First-principles data

AlV4S8 in F-43m
functional: r²SCAN
net magnetization: 0.38 Bohr magnetons per atom